DFT results

Formula & Symmetry & Method & Result & lab value \\
\hline
intermetallic La$_{2}$MgSn$_{2}$ & P4/mbm, no. 127 & DFT (r2SCAN) & shear modulus 37.5 GPa; Young's modulus 91.9 GPa; Poisson ratio 0.23; density 5.90 g/cm³; hydrostatic bulk modulus 55.2 GPa; universal anisotropy index 0.80 & - \\
Li$_{2}$ZrN$_{2}$ (lithium zirconium nitride) & P-3m1, no. 164 & DFT (r2SCAN) & shear modulus 122 GPa; Young's modulus 285 GPa & - \\
B20 RhGe & P2$_{1}$3, no. 198 & DFT (r2SCAN) & shear modulus 52.3 GPa; Young's modulus 133 GPa; Poisson ratio 0.27; density 9.88 g/cm³; hydrostatic bulk modulus 96.9 GPa; universal anisotropy index 1.3 & RhGe (Pnma): density = 9.7 g/cm³ (experimental, not X-ray) \\
RhGeTe & Pbca, no. 61 & DFT (r2SCAN) & shear modulus 77.7 GPa; Young's modulus 191 GPa; Poisson ratio 0.23; density 8.45 g/cm³; hydrostatic bulk modulus 118 GPa; universal anisotropy index 0.12 & - \\